{"compound": "trigonal BaCa2Br6", "space_group": "P-31m", "method": "r²SCAN+rVV10", "total magnetic moment [μB/formula unit]": 0.00}
{"compound": "hexagonal Sc4InAl", "space_group": "P-6m2", "method": "r2SCAN", "total magnetic moment [μB/formula unit]": 1.76}
{"compound": "TiTc", "space_group": "Pm-3m", "method": "r2SCAN", "total magnetic moment [μB/formula unit]": 0.00}
{"compound": "hexagonal FrCsMn2Br6", "space_group": "P-6m2", "method": "PBEsol", "remark": "not the ground state", "total magnetic moment [μB/formula unit]": 10.0}
{"compound": "CdI2-type FeBr2", "space_group": "P-3m1", "method": "HSEsol", "remark": "other calculations of this phase find no net moment", "total magnetic moment [μB/formula unit]": 4.00}
{"compound": "rhombohedral K2InCrCl6", "space_group": "R-3m", "method": "r²SCAN+U", "total magnetic moment [μB/formula unit]": 0.00}
{"compound": "ZrV17B36", "space_group": "P6/mmm", "method": "r2SCAN", "total magnetic moment [μB/formula unit]": 0.00}
{"compound": "orthorhombic EuCd", "space_group": "Pnma", "method": "HSE12s", "remark": "doubtful: it relaxed to a cell whose proportions differ from the given one's by over 8%; another spin order may be lower", "total magnetic moment [μB/formula unit]": 7.52}
{"compound": "tetragonal K2BaBr6", "space_group": "P4/mmm", "method": "r2SCAN", "total magnetic moment [μB/formula unit]": 0.00}
{"compound": "orthorhombic TiMo2CrB4", "space_group": "Amm2", "method": "r2SCAN", "remark": "another spin order may be lower", "total magnetic moment [μB/formula unit]": 1.83}
{"compound": "CsSc16Te20", "space_group": "P-6m2", "method": "r²SCAN+rVV10", "total magnetic moment [μB/formula unit]": 0.00}
{"compound": "tetragonal BaSr12Ca3", "space_group": "P4/mmm", "method": "r2SCAN", "total magnetic moment [μB/formula unit]": 2.71}